First-principles data

According to HSE06, neutral Mn on the P site in CaMnRhP2 (space group I-4m2) (25-atom cell, from the pure elements) (remark: doubtful: it includes the strain energy of another functional's geometry) has a defect formation energy of -4.44 eV. According to r2SCAN with HSE06 band edges, Al on Si's site in high-pressure clinoenstatite (MgSiO3) (space group C2/c) has a N_unpaired (q = 0) of 1 and a N_unpaired (q = -1) of 0.00. According to PET-MAD-S 1.6 (machine-learned potential), Au3Cu(110) (space group Pmmm) (8.1 Å film) has a γ_surf of 1.18 J/m². At the DD-RSH-CAM level, Sr vacancy in Sr3Ga3SbSi2O14 (space group P321) shows an ε(-1/-2) − Ev of 2.88 eV and an Ec − ε(-1/-2) of 4.72 eV. According to r2SCAN, NaB12CP (space group Ima2) has an energy above the convex hull of 0.0 meV atom⁻¹, a cohesive energy per atom of 6.04 eV atom⁻¹ and a crystallographic density Dx of 2.69 g/cm³. According to r2SCAN+rVV10, C8H21NO4S (space group P-1) has an effective mass mn* for electrons 11° away from [10−1] of 1.1 m₀, an electron effective mass me* (4° off the b-axis) of 1.3 m₀ and an effective mass mn* for electrons 8° away from [1−11] of 1.7 m₀. At the PBEsol level, GaAl3P2As2 (space group Amm2) shows a bulk elastic modulus of 79 GPa. At the r2SCAN level, Ni3B (space group Pnma) shows an E_f of -0.24 eV atom⁻¹. When it is measured, the formation enthalpy is -88.9 kJ/mol, or -0.23 eV/atom (orthorhombic, 298 K).